Simulation summary

Ca2NiPt3Ge4 (space group P-4m2)
functional: DFT-r2SCAN
intensity reflection coefficient at 450 nm: 50 %
intensity reflection coefficient at 550 nm: 59 %
intensity reflection coefficient at 633 nm: 66 %
intensity reflection coefficient at 650 nm: 66 %

Ni$_2$LaSr (space group Amm2, orthorhombic)
functional: DFT-r2SCAN
intensity reflection coefficient at 450 nm: 53 %
intensity reflection coefficient at 550 nm: 52 %
intensity reflection coefficient at 633 nm: 52 %
intensity reflection coefficient at 650 nm: 52 %

AlAuTi$_4$N$_2$ (space group P$\bar{6}$m2, hexagonal)
functional: DFT-r2SCAN
intensity reflection coefficient at 450 nm: 53 %
intensity reflection coefficient at 550 nm: 53 %
intensity reflection coefficient at 633 nm: 51 %
intensity reflection coefficient at 650 nm: 52 %

SrRhGe2Si (space group I4mm)
functional: DFT-r2SCAN
intensity reflection coefficient at 450 nm: 42 %
intensity reflection coefficient at 550 nm: 52 %
intensity reflection coefficient at 633 nm: 64 %
intensity reflection coefficient at 650 nm: 66 %